First-principles data

Ca2Ir2ZnSn3 (Cm) / r2SCAN meta-GGA / mean Bader basin volume V_Bader of Ca 13.9 Å^3 / mean Bader basin volume V_Bader of Ir 26.6 Å^3 / mean Bader basin volume V_Bader of Zn 17.7 Å^3 / mean Bader basin volume V_Bader of Sn 24.5 Å^3
orthorhombic CuScSb2S5 (Cmc2_1, no. 36), substitutional N on the S site, Wyckoff 4a (0, 0.21, 0.8), at the chemical potential limit that most favors the defect / r²SCAN+rVV10 with HSE06 band edges / energy of formation for net charge +1 with the electron chemical potential at the VBM 3.29 eV / energy of formation for net charge 0 with the electron chemical potential at the VBM 2.79 eV / energy of formation for net charge -1 with the electron chemical potential at the VBM 2.81 eV
monoclinic YCrO4F (C2/m, no. 12) / r²SCAN shifted to the HSE06 gap / index of refraction for b-polarized light (589 nm) 1.94 / a-axis refractive index at 589 nm 2.05 / RI (λ = 589 nm, ⊥ ab plane) 2.08
trigonal ZnSb2O6 (zinc antimonate) (P-31m, no. 162) / r2SCAN meta-GGA / electron band mass 0.26 m0
orthorhombic La3In4 (Immm, no. 71) / r2SCAN meta-GGA / TMF 142 K / θCW 142 K
orthorhombic CuFeCoSn2 (Pmma, no. 51) / HSE06 hybrid DFT / calculated band gap 0.00 eV
Ca2MgP2 (Cmc21) / r²SCAN shifted to the HSE06 gap / calculated absorption threshold measured from the band-gap energy 0.29 eV / direct-transition absorption onset at α = 10 × 10⁴ cm⁻¹ 3.02 eV / absorption coefficient at 589 nm from direct transitions 0.00 per μm / ideal solar cell efficiency for a 0.5 μm thick absorber with direct absorption only 11.4 %
Fm-3m BaO(100) on Pnnm CaCl2(010) / r²SCAN+rVV10 with HSE06 band edges / VBM of BaO relative to CaCl2 4.65 eV / CBM of BaO relative to CaCl2 0.828 eV
orthorhombic InVO3 (Pnma, no. 62) / spin-polarised G0W0@HSE06 (with r²SCAN+U's spin-orbit coupling added) / CBM spin splitting (G0W0+SOC, HSE06 starting point) 0.00 eV / G0W0(HSE06) quasiparticle gap including SOC 2.21 eV / HSE06+G0W0+SOC energy of the lowest empty d level relative to the conduction band minimum 1.05 eV
Bi2OSe2 (Cmc21) / r²SCAN+SOC (remark: The undoped crystal's own electrons and holes change the coefficient by 10 μV/K or more up to 10¹⁸ per cm³ at 600 K and up to 10¹⁹ at 900 K, and the second set's often at heavier doping and lower temperature too. Those values, of which some even have their sign reversed, hang on the gap, and on giving electrons and holes the same relaxation time. r2SCAN usually makes a gap too narrow. HSE06 gives these bands a gap of 0.79 eV) / undoped Seebeck coefficient α at 300 K (scattering rate ∝ DOS) -924 μV/K / undoped Seebeck coefficient α at 600 K (scattering rate ∝ DOS) -492 μV/K / undoped Seebeck coefficient α at 900 K (scattering rate ∝ DOS) -335 μV/K
tetragonal ordered Cd0.5Zn0.5Se (P-4m2, no. 115), free holes / HSE06+SOC / (PF/τ)_max (300 K) 6.6 ×10¹⁰ W/(m K² s) / (PF/τ)_max (600 K) 22 ×10¹⁰ W/(m K² s) / (PF/τ)_max (900 K) 47 ×10¹⁰ W/(m K² s)
rutile TiO2 (P42/mnm), F on O's site next to a vacancy of Ti / r2SCAN meta-GGA (remark: sensitive to the host's soft mode; the host may rearrange around F_O–v_Ti(+1); F_O–v_Ti can rearrange into a lower defect; the host may rearrange around v_Ti(0)) / association energy for F(O)[+] + V(Ti)[0] -> (F(O)–V(Ti))[+] (positive means attraction) 0.32 eV
YMgPd2 (Fm-3m) / r2SCAN meta-GGA / plasma frequency 6.40 eV / rms Fermi velocity ⟨v_F²⟩^(1/2) 7.90 ×10⁵ m/s / λ × ρ0 9.72 ×10⁻¹⁶ Ω m²
KV2IO8 (C2/m) / r2SCAN meta-GGA / conduction-band density-of-states effective mass 1.7 m0 / effective density of states in the conduction band at 300 K 5.8e+19 per cm³ / energy offset of the second conduction band from the first 0.44 eV / hole effective mass mh* 2.8 m0 / hole DOS mass mdh 2.7 m0 / effective density of states at the valence band edge at 300 K 1.1e+20 per cm³
trigonal K3SrNp2O9 (P-3m1, no. 164) / r2SCAN meta-GGA / volume per atom 16.4 Å^3/atom
orthorhombic YCu6Au6 (Immm, no. 71) / r2SCAN meta-GGA / free-carrier plasma energy without interband screening 5.28 eV / smallest principal Drude plasma energy ħω_p 4.57 eV / quasi-static Q_LSPR (−ε1/ε2) at 633 nm 0.89 / solar absorptance αs (opaque) 27 % / luminous transmittance T_lum for a 10 nm thin film 34 % / spectral width of the indefinite-permittivity range 0.00 eV